[r2SCAN] triclinic C17H50Br [P1, triclinic], wavelength: 633, thickness: 10: redness a* = 20, yellowness b* = 45, chroma C* = 49, share of sunlight that a flat surface absorbs = 76 %, transmittance of daylight through a film 10 nm thick = 99 %, width of the hyperbolic range of photon energy = 1.86 eV